InPt3Ca2Si4 [P-4m2, No. 115]
functional: DFT (r2SCAN)
Si 3p PDOS per atom integrated over occupied states: 3.1
Si 3p-band center vs. EF (occupied states): -3.74 eV

ordered Mg1.5Zn0.5In [P4/mmm, No. 123]
functional: DFT (r2SCAN)
Zn 3d PDOS per atom integrated over occupied states: 10
Zn 3d-band center vs. EF (occupied states): -7.62 eV
In 5s PDOS per atom integrated over occupied states: 1.4
In 5s-band center vs. EF (occupied states): -5.46 eV
In 5p PDOS per atom integrated over occupied states: 2.8
In 5p-band center vs. EF (occupied states): -3.08 eV

Os3MnZr2 [R-3m, No. 166]
functional: DFT (r2SCAN)
Zr 4d PDOS per atom integrated over occupied states: 3.0
Zr 4d-band center vs. EF (occupied states): -2.57 eV
Mn 3d PDOS per atom integrated over occupied states: 5.7
Mn 3d-band center vs. EF (occupied states): -2.69 eV
Os 5d PDOS per atom integrated over occupied states: 7.0
Os 5d-band center vs. EF (occupied states): -3.27 eV

CsSbTeO6 [Imma, No. 74]
functional: DFT (r2SCAN)
Cs 5p PDOS per atom integrated over occupied states: 6.0
DOS-weighted average of E − E_VBM over occupied Cs 5p states: -5.50 eV
Sb 5s PDOS per atom integrated over occupied states: 0.6
DOS-weighted average of E − E_VBM over occupied Sb 5s states: -8.29 eV
Sb 5p PDOS per atom integrated over occupied states: 1.1
DOS-weighted average of E − E_VBM over occupied Sb 5p states: -4.91 eV

InZnKSe3 [P21/m, No. 11]
functional: r2SCAN+rVV10
In 5p PDOS per atom integrated over occupied states: 1.6
Se 4p PDOS per atom integrated over occupied states: 4.9
DOS-weighted average of E − E_VBM over occupied Se 4p states: -1.84 eV

Ga2Ca3Ge3 [Cmcm, No. 63]
functional: DFT (r2SCAN)
Ga 4s PDOS per atom integrated over occupied states: 1.2
Ga 4s-band center vs. EF (occupied states): -6.82 eV
Ga 4p PDOS per atom integrated over occupied states: 2.5
Ga 4p-band center vs. EF (occupied states): -3.06 eV
Ge 4s PDOS per atom integrated over occupied states: 1.4
Ge 4s-band center vs. EF (occupied states): -8.66 eV

ThB2C [R-3m, No. 166]
functional: DFT (r2SCAN)
Th 6d PDOS per atom integrated over occupied states: 2.3
Th 6d-band center vs. EF (occupied states): -4.00 eV
Th 5f PDOS per atom integrated over occupied states: 0.6
Th 5f-band center vs. EF (occupied states): -2.22 eV
B 2p PDOS per atom integrated over occupied states: 2.3
B 2p-band center vs. EF (occupied states): -4.78 eV

ZnY3N [Cmcm, No. 63]
functional: DFT (r2SCAN)
Y 4d PDOS per atom integrated over occupied states: 2.0
Y 4d-band center vs. EF (occupied states): -1.80 eV
Zn 3d PDOS per atom integrated over occupied states: 9.9
Zn 3d-band center vs. EF (occupied states): -7.04 eV
N 2p PDOS per atom integrated over occupied states: 4.2
N 2p-band center vs. EF (occupied states): -3.51 eV

CrNi14Ge [P4/mmm]
functional: DFT (r2SCAN)
Ge 4p PDOS per atom integrated over occupied states: 3.2
Ge 4p-band center vs. EF (occupied states): -5.09 eV

Tm2SrS4 [Pnma, No. 62]
functional: DFT (r2SCAN)
Tm 5d PDOS per atom integrated over occupied states: 1.8
S 3p PDOS per atom integrated over occupied states: 4.9
DOS-weighted average of E − E_VBM over occupied S 3p states: -1.89 eV

AuTi6As2 [P-62m, No. 189]
functional: DFT (r2SCAN)
As 4p PDOS per atom integrated over occupied states: 3.9
As 4p-band center vs. EF (occupied states): -4.12 eV

Al4AuFe3 [P4/mmm, No. 123]
functional: DFT (r2SCAN)
Fe 3d PDOS per atom integrated over occupied states: 7.0
Fe 3d-band center vs. EF (occupied states): -1.89 eV
Au 5d PDOS per atom integrated over occupied states: 9.5
Au 5d-band center vs. EF (occupied states): -6.18 eV
Al 3p PDOS per atom integrated over occupied states: 2.4
Al 3p-band center vs. EF (occupied states): -4.20 eV

Hf4GeAs3 [P-3m1, No. 164]
functional: DFT (r2SCAN)
As 4s PDOS per atom integrated over occupied states: 1.5
As 4s-band center vs. EF (occupied states): -11.89 eV
As 4p PDOS per atom integrated over occupied states: 3.8
As 4p-band center vs. EF (occupied states): -3.92 eV

Cu2Nd2Ba4O9 [P-4n2, No. 118]
functional: r2SCAN+U
Ba 5p PDOS per atom integrated over occupied states: 5.9
DOS-weighted average of E − E_VBM over occupied Ba 5p states: -11.08 eV
Nd 5d PDOS per atom integrated over occupied states: 1.3
DOS-weighted average of E − E_VBM over occupied Nd 5d states: -2.47 eV
Cu 3d PDOS per atom integrated over occupied states: 9.3
DOS-weighted average of E − E_VBM over occupied Cu 3d states: -3.60 eV

Rb2C2O4 [P21/c, No. 14]
functional: DFT (r2SCAN)
Rb 4p PDOS per atom integrated over occupied states: 6.0
DOS-weighted average of E − E_VBM over occupied Rb 4p states: -9.37 eV
C 2p PDOS per atom integrated over occupied states: 1.9
DOS-weighted average of E − E_VBM over occupied C 2p states: -6.50 eV
O 2p PDOS per atom integrated over occupied states: 4.8
DOS-weighted average of E − E_VBM over occupied O 2p states: -3.16 eV

La2CoN3 [Immm]
functional: DFT (r2SCAN)
La 5d PDOS per atom integrated over occupied states: 1.4
La 5d-band center vs. EF (occupied states): -2.56 eV
La 4f PDOS per atom integrated over occupied states: 0.2
La 4f-band center vs. EF (occupied states): -1.80 eV
Co 3d PDOS per atom integrated over occupied states: 7.2
Co 3d-band center vs. EF (occupied states): -3.04 eV

Pt2GeBi3 [Pm]
functional: r2SCAN+rVV10
Pt 5d PDOS per atom integrated over occupied states: 8.9
Pt 5d-band center vs. EF (occupied states): -3.79 eV
Ge 4s PDOS per atom integrated over occupied states: 1.6
Ge 4s-band center vs. EF (occupied states): -8.34 eV
Ge 4p PDOS per atom integrated over occupied states: 2.6
Ge 4p-band center vs. EF (occupied states): -3.18 eV

beta′-NiLiPO4
functional: r2SCAN+U
Ni 3d PDOS per atom integrated over occupied states: 8.2
DOS-weighted average of E − E_VBM over occupied Ni 3d states: -2.67 eV
P 3p PDOS per atom integrated over occupied states: 1.1
DOS-weighted average of E − E_VBM over occupied P 3p states: -5.70 eV
O 2p PDOS per atom integrated over occupied states: 5.1
DOS-weighted average of E − E_VBM over occupied O 2p states: -3.45 eV

Y2CrPt4Ge3 [P-4m2]
functional: DFT (r2SCAN)
Y 4d PDOS per atom integrated over occupied states: 2.0
Y 4d-band center vs. EF (occupied states): -2.78 eV
Cr 3d PDOS per atom integrated over occupied states: 4.9
Cr 3d-band center vs. EF (occupied states): -1.94 eV
Pt 5d PDOS per atom integrated over occupied states: 9.0
Pt 5d-band center vs. EF (occupied states): -4.10 eV

HfInCuTe2S [Cmcm, No. 63]
functional: DFT (r2SCAN)
Cu 3d PDOS per atom integrated over occupied states: 9.7
DOS-weighted average of E − E_VBM over occupied Cu 3d states: -2.80 eV
In 5s PDOS per atom integrated over occupied states: 1.8
DOS-weighted average of E − E_VBM over occupied In 5s states: -3.76 eV
In 5p PDOS per atom integrated over occupied states: 1.1
Hf 5d PDOS per atom integrated over occupied states: 2.9

Lu(OH)3 [R-3]
functional: DFT (r2SCAN)
Lu 5d PDOS per atom integrated over occupied states: 1.1
DOS-weighted average of E − E_VBM over occupied Lu 5d states: -2.70 eV
Lu 4f PDOS per atom integrated over occupied states: 14
DOS-weighted average of E − E_VBM over occupied Lu 4f states: -1.23 eV
O 2p PDOS per atom integrated over occupied states: 5.0
DOS-weighted average of E − E_VBM over occupied O 2p states: -2.33 eV

Nb2Sc4N3S3 [C2/c, No. 15]
functional: DFT (r2SCAN)
Sc 3d PDOS per atom integrated over occupied states: 1.6
Sc 3d-band center vs. EF (occupied states): -3.85 eV
Nb 4d PDOS per atom integrated over occupied states: 3.8
Nb 4d-band center vs. EF (occupied states): -3.39 eV
N 2p PDOS per atom integrated over occupied states: 4.2
N 2p-band center vs. EF (occupied states): -5.09 eV

Mo2O13P3 [Cc, No. 9]
functional: r2SCAN+U
Mo 4d PDOS per atom integrated over occupied states: 3.4
DOS-weighted average of E − E_VBM over occupied Mo 4d states: -4.96 eV
P 3p PDOS per atom integrated over occupied states: 1.0
DOS-weighted average of E − E_VBM over occupied P 3p states: -6.27 eV
O 2p PDOS per atom integrated over occupied states: 4.9
DOS-weighted average of E − E_VBM over occupied O 2p states: -3.87 eV

Au6NbHf [C2/m, No. 12]
functional: DFT (r2SCAN)
Hf 5d PDOS per atom integrated over occupied states: 3.1
Hf 5d-band center vs. EF (occupied states): -3.21 eV
Nb 4d PDOS per atom integrated over occupied states: 4.4
Nb 4d-band center vs. EF (occupied states): -2.53 eV
Au 5d PDOS per atom integrated over occupied states: 9.6
Au 5d-band center vs. EF (occupied states): -5.03 eV